r2SCAN run on zinc-blende GeC (F-43m) finished: E_f = 0.4 eV per atom
r2SCAN+rVV10 run on RbKAsP2 (Fmmm, No. 69) finished: E_f = -0.5 eV per atom
PBE run on Na5I4Cl (Cmc21) finished: E_f = -1.4 eV per atom
r2SCAN run on Zr2NbRu (P4/mmm, No. 123) finished: E_f = -0.3 eV per atom
LDA run on HfSnCl8 (P2, No. 3), periodic 1/1 multilayer (remark: doubtful: it includes the strain energy of another functional's geometry) finished: E_f = -1.6 eV per atom
PET-MAD-S 1.6 (machine-learned potential) run on NaAs3 (R-3m) finished: E_f = 0.3 eV per atom
r2SCAN run on Ca2PF (Pmmn) finished: E_f = -2.4 eV per atom
r2SCAN run on LiPdGa2 (Fm-3m, No. 225) finished: E_f = -0.5 eV per atom
r2SCAN run on Ti3Cr3Si2B (P-62m, No. 189) finished: E_f = -0.6 eV per atom
r2SCAN+rVV10 run on alpha-Cs2CdI4 (P21/m) finished: E_f = -1.4 eV per atom
r2SCAN+rVV10 run on BaS·6H2O (Pmm2, No. 25) finished: E_f = -1.2 eV per atom
r2SCAN run on BaB2O3F2 (P321, No. 150) finished: E_f = -3.1 eV per atom
r2SCAN run on Ba2Ag4HgAl5 (Amm2, No. 38) finished: E_f = -0.3 eV per atom
r2SCAN+U run on KCoO2 (P3221, No. 154) finished: E_f = -1.4 eV per atom
r2SCAN+rVV10 run on Li2MgSn (F-43m) finished: E_f = -0.4 eV per atom
r2SCAN+U run on TlMnF6 (P-1) finished: E_f = -2.4 eV per atom
r2SCAN+rVV10 run on Sr2H2IBr (P21/m) finished: E_f = -1.5 eV per atom
r2SCAN run on Mg(ClO4)2 (I-4m2) finished: E_f = -0.4 eV per atom [expt.: Mg(ClO4)2 (P21/c): formation enthalpy -590.5 kJ/mol, or -0.5564 eV/atom (298 K)]
r2SCAN+U run on Fe2(SO4)2(OH)·H2O (P1, No. 1) finished: E_f = -1.5 eV per atom
HSE06 run on BaSrO2 (Fd-3m, No. 227) finished: E_f = -2.6 eV per atom
r2SCAN run on alpha-quartz silica (P3221, No. 154) (remark: doubtful: it includes the strain energy of another functional's geometry) finished: E_f = -3.1 eV per atom [expt.: formation enthalpy -217.75 kcal/mol (α-quartz, 298 K, fluorine bomb calorimetry)]
r2SCAN+rVV10 run on MnUNSe (P4/nmm, No. 129) finished: E_f = -1.2 eV per atom
r2SCAN run on CuZn4P3 (Cm, No. 8) finished: E_f = -0.2 eV per atom
PET-OMAD-S (machine-learned potential) run on TaNbAl6 (Cmmm, No. 65) finished: E_f = -0.4 eV per atom
r2SCAN run on half-Heusler lithium zinc arsenide (F-43m, No. 216) finished: E_f = -0.6 eV per atom
PBEsol run on Cu3InSe4 (I-42m, No. 121) finished: E_f = -0.3 eV per atom
r2SCAN run on Cs2CoVO5 (P21, No. 4) finished: E_f = -2.1 eV per atom
r2SCAN+U run on V4Si2O11 (P-1, No. 2) finished: E_f = -2.7 eV per atom
PBE run on Ta5GeB2 (I4/mcm, No. 140) finished: E_f = -0.6 eV per atom
r2SCAN+rVV10 run on Mg5O4F2 (P-3m1, No. 164) finished: E_f = -3.2 eV per atom
r2SCAN run on BiAuW2O8 (C2/c) finished: E_f = -1.8 eV per atom
r2SCAN run on Ti8Ni9Ge2 (P-6m2, No. 187) finished: E_f = -0.5 eV per atom